With HSEsol, we obtain for K8Ba8Nb7AsS32 (Pm) a conventional cell volume (56 atoms) of 1566 Å³.

With PBEsol, we obtain for Pb5Sn2S7 (P-1) a conventional cell volume of 351.7 Å³, a number of atoms in the cell of 14 and a volume per atom of 25.12 Å³.

Calculations on BaSrYRuO6 (F-43m) with r2SCAN yield a conventional cell volume of 570.0 Å³ and a number of formula units Z of 4.

With PET-OMat-S+D3(BJ) (machine-learned potential), we obtain for ZrSn2PtSe8 (P2/m) a conventional cell volume (Z = 1) of 293.0 Å³.

Calculations on HfSi2O6 (C222) with PBE yield a conventional cell volume (18 atoms) of 310.1 Å³.

With r2SCAN+rVV10, we obtain for TlBiO2 (R-3m) a conventional cell volume (hexagonal axes, 12 atoms) of 215.2 Å³.

With MACE-MPA-0 (machine-learned potential), we obtain for Y2Mn2CoCuGe4 (C222) a conventional cell volume of 341.1 Å³ and a number of atoms in the cell of 20.

With r2SCAN, we obtain for ThHg6 (P4/mmm) a conventional cell volume of 179.7 Å³ and a number of formula units Z of 1.

With PET-OMAD-S (machine-learned potential), we obtain for ordered Ge0.375Si0.625 (P3m1) a conventional cell volume of 167.0 Å³ and a number of atoms in the cell of 8.

Calculations on Bi2PtO6 (C2/c) with r2SCAN+rVV10 yield a conventional cell volume (Z = 8) of 914.4 Å³.

With optB86b-vdW, we obtain for SrSbSe2F (P4/nmm) a conventional cell volume (Z = 2) of 241.0 Å³.

With PBEsol, we obtain for Na2MgBrClI2 (Immm) a conventional cell volume of 419.8 Å³, a number of atoms in the cell of 14 and a volume per atom of 29.99 Å³.

With r2SCAN, we obtain for Ag2SiS3 (Cmc21) a conventional cell volume (Z = 4) of 511.4 Å³ and a volume per atom of 21.31 Å³.

Calculations on ZrTe (P4/nmm) with r2SCAN yield a conventional cell volume of 105.6 Å³, a number of formula units Z of 2 and a volume per atom of 26.39 Å³.

With r2SCAN, we obtain for Sc5Pt2Bi (I4/mcm) a conventional cell volume of 692.8 Å³, a number of formula units Z of 4 and a volume per atom of 21.65 Å³.

With PBE+D3(BJ), we obtain for NbW3SeS3Te4 (Pm) a conventional cell volume of 257.1 Å³, a number of formula units Z of 1 and a volume per atom of 21.43 Å³.

Calculations on Mg11Cu4Zn9 (Cmmm) with r2SCAN yield a conventional cell volume of 799.2 Å³ and a number of formula units Z of 2.

With r2SCAN, we obtain for Sr12Au5In (Immm) a conventional cell volume (Z = 2) of 1313 Å³ and a volume per atom of 36.46 Å³.

With PBEsol, we obtain for Re2N3F3 (C2) a conventional cell volume of 202.0 Å³ and a number of atoms in the cell of 16.

Calculations on CaBe2P2 (P-3m1) with HSEsol yield a conventional cell volume (5 atoms) of 78.35 Å³ and a volume per atom of 15.67 Å³.

Calculations on GeTe (P63/mmc) with CHGNet 0.3.0 (machine-learned potential) yield a conventional cell volume of 109.1 Å³, a number of atoms in the cell of 4 and a volume per atom of 27.28 Å³.

Calculations on HfTiRuRh (P4mm) with r2SCAN yield a conventional cell volume of 63.20 Å³, a number of atoms in the cell of 4 and a volume per atom of 15.80 Å³.

Calculations on LaYS2 (P4/mmm) with HSE06 yield a conventional cell volume of 92.51 Å³ and a number of formula units Z of 1.

With PBE, we obtain for CsRbFe4As4 (Cmmm) a conventional cell volume of 430.5 Å³ and a number of formula units Z of 2.

Calculations on LiAlGe (F-43m) with LDA yield a conventional cell volume (Z = 4) of 204.3 Å³.

Calculations on Pb2SeTe (R-3m) with PBE yield a conventional cell volume (hexagonal axes, 12 atoms) of 395.7 Å³ and a volume per atom of 32.97 Å³.

Calculations on Mg2Cd4ZnHgTe8 (Imm2) with PBE yield a conventional cell volume of 1119 Å³ and a number of formula units Z of 2.

Calculations on CaLaGe2 (Amm2) with r2SCAN yield a conventional cell volume (Z = 2) of 206.6 Å³.

With PET-MAD-S 1.6+D3(BJ) (machine-learned potential), we obtain for CsLiTeO4 (I-4) a conventional cell volume (Z = 2) of 281.4 Å³.

With r2SCAN, we obtain for RhC6N6H3 (P-31m) a conventional cell volume of 217.9 Å³, a number of atoms in the cell of 16 and a volume per atom of 13.62 Å³.

With PET-OMat-S (machine-learned potential), we obtain for BaAg2ZnSi (Imm2) a conventional cell volume (Z = 2) of 233.8 Å³.

Calculations on ZnCd4SeSTe3 (Cm) with Stillinger-Weber (force field) yield a conventional cell volume of 588.9 Å³ and a number of formula units Z of 2.